Q: What does SevenNet-l3i5 (machine-learned potential) give for Cd8TeSe4S3 (Cm)?
A: The volume of the unit cell is 935.3 Å³ and the number of formula units Z is 2.

Task: estimate the rev-vdW-DF2 result for PbHgSSe (R3m).
Answer: volume of the unit cell (hexagonal axes, Z = 3) 386.2 Å³

Task: estimate the r2SCAN result for RhCo4NiGa2 (R-3m, rhombohedral).
Answer: volume of the unit cell (hexagonal axes, Z = 3) 285.6 Å³ and volume per atom 11.90 Å³

Q: What does MACE-MPA-0 (machine-learned potential) give for MnFe2PtCo2 (P4mm)?
A: The volume of the unit cell (Z = 1) is 75.82 Å³.

Task: estimate the r2SCAN result for LuTe (P-6m2, hexagonal).
Answer: volume of the unit cell (2 atoms) 55.51 Å³ and volume per atom 27.76 Å³

Q: What does r2SCAN+D3(BJ) give for In3GaSe4 (Cm)?
A: The volume of the unit cell is 907.6 Å³ and the number of atoms in the cell is 32.

Task: estimate the r2SCAN result for Mg8Ir4B (Fd-3m, cubic).
Answer: volume of the unit cell (104 atoms) 1797 Å³

Q: What does LDA+U give for ZrTi2O6 (Cm, monoclinic)?
A: The volume of the unit cell is 206.0 Å³, the number of atoms in the cell is 18 and the volume per atom is 11.44 Å³.

Task: estimate the GFN1-xTB (tight binding) result for SnSi5C4Ge2 (P3m1, trigonal).
Answer: volume of the unit cell (12 atoms) 179.9 Å³

Task: estimate the PBEsol result for AgSn (Cmcm, orthorhombic).
Answer: volume of the unit cell (Z = 4) 171.0 Å³

Task: estimate the optPBE-vdW result for Al2BAs3 (Imm2).
Answer: volume of the unit cell (12 atoms) 243.9 Å³

Task: estimate the r2SCAN+rVV10 result for La2O3 (P6_3mc, hexagonal).
Answer: volume of the unit cell (Z = 2) 163.4 Å³

Q: What does r2SCAN give for NaH (P6_3/mmc, hexagonal)?
A: The volume of the unit cell is 55.60 Å³ and the number of formula units Z is 2.

Q: What does r2SCAN+rVV10 give for CsBi3Se5 (Pnma, orthorhombic)?
A: The volume of the unit cell is 1164 Å³ and the number of formula units Z is 4.

Q: What does r2SCAN give for V9Cu (Cmmm, orthorhombic)?
A: The volume of the unit cell (Z = 2) is 261.2 Å³.

Q: What does PET-MAD-S 1.6 (machine-learned potential) give for SnSi2O6 (C222, orthorhombic)?
A: The volume of the unit cell is 291.1 Å³ and the number of atoms in the cell is 18.

Task: estimate the r2SCAN+rVV10 result for AgGeBSe4 (Pc, monoclinic).
Answer: volume of the unit cell 315.3 Å³ and number of atoms in the cell 14

Task: estimate the PBEsol result for K2Li2ZrSe4 (C2/m, monoclinic).
Answer: volume of the unit cell 426.7 Å³, number of atoms in the cell 18 and volume per atom 23.70 Å³

Task: estimate the PBE result for BaMgS2 (R-3m, rhombohedral).
Answer: volume of the unit cell (hexagonal axes, 12 atoms) 299.6 Å³ and volume per atom 24.97 Å³

Task: estimate the r2SCAN result for NaIn3P2Te2 (P-4m2, tetragonal).
Answer: volume of the unit cell (Z = 1) 251.2 Å³

Q: What does r2SCAN give for NaCr5S8 (P2/m, monoclinic)?
A: The volume of the unit cell (Z = 1) is 258.6 Å³ and the volume per atom is 18.47 Å³.

Q: What does r2SCAN+rVV10 give for BaSr2Br6 (P-31m, trigonal)?
A: The volume of the unit cell (9 atoms) is 353.3 Å³.

Q: What does HSE06 give for Mg2Cd3S5 (R-3m, rhombohedral)?
A: The volume of the unit cell (hexagonal axes) is 576.2 Å³, the number of formula units Z is 3 and the volume per atom is 19.21 Å³.

Task: estimate the r2SCAN+D3(BJ) result for SrZrP2O8 (C2/m, monoclinic).
Answer: volume of the unit cell (Z = 2) 329.9 Å³ and volume per atom 13.75 Å³